DFT results

r2SCAN gives Cs (#229) a volume of the unit cell (2 atoms) of 246.7 Å³. r2SCAN+U predicts that alpha-CoV2O6 (C2/m) has a volume of the conventional unit cell of 201.1 Å³, a number of atoms in the cell of 18 and a volume per atom of 11.17 Å³. r2SCAN gives Ni4Ru2Si10VW (#5) a unit cell volume (Z = 2) of 503.1 Å³. SOGGA11 gives Ti4CoRh (P4/mmm) a unit cell volume (Z = 1) of 92.81 Å³ and a volume per atom of 15.47 Å³. r2SCANh predicts that BiVO4 (C2) has a volume of the unit cell (12 atoms) of 185.5 Å³. MACE-MPA-0 (machine-learned potential) predicts that TeMoO6 (P4/mbm) has a unit cell volume of 216.5 Å³ and a number of atoms in the cell of 16. HSE06 predicts that AlC2Nb2 (#71) has a unit cell volume of 122.4 Å³ and a number of formula units Z of 2. PBEsol gives Ag4BaCaSi4 (#65) a unit cell volume of 395.0 Å³ and a number of formula units Z of 2. r2SCAN predicts that Tl5Y3 (#63) has a cell volume of 853.4 Å³, a number of formula units Z of 4 and a volume per atom of 26.67 Å³. r2SCANh predicts that LaNiO2 (C2/m) has a unit-cell volume (Z = 2) of 143.8 Å³. rigid-ion Morse (force field) gives Zn2TiSnO6 (R3) a unit-cell volume (hexagonal axes, 30 atoms) of 323.4 Å³ and a volume per atom of 10.78 Å³. r2SCAN predicts that NiPdTe (#62) has a unit-cell volume (Z = 4) of 199.6 Å³. PBE+D3(BJ) gives TaWS2Se2 (P3m1) a cell volume V (6 atoms) of 115.6 Å³. r2SCAN predicts that Tc2N (P63/mmc) has a volume of the conventional unit cell (Z = 2) of 66.78 Å³. r2SCAN+rVV10 gives K4S4Sn (#137) a unit-cell volume of 546.7 Å³, a number of atoms in the cell of 18 and a volume per atom of 30.37 Å³. r2SCAN predicts that hexagonal La2O3 (P-3m1) has a cell volume (5 atoms) of 82.17 Å³.